First-principles data

formula, symmetry, functional, result
CaCu2O4, Pbcm, r²SCAN, EFG Vzz (Ca) -2.60 ×10²¹ V/m²; η of the EFG at Ca 0.18; absolute value of the nuclear quadrupole coupling constant of calcium 2.56 MHz; Ca NQR frequency ν_NQR (highest line) 0.547 MHz; EFG Vzz (Cu) -11.6 ×10²¹ V/m²; η of the EFG at Cu 0.12
cubic CdTe(110)/cubic RuGe(110) heterostructure, -, r2SCAN+rVV10 with HSE06 band edges, valence band offset Ev(CdTe) − Ev(RuGe) -0.91 eV; conduction band offset Ec(CdTe) − Ec(RuGe) -0.16 eV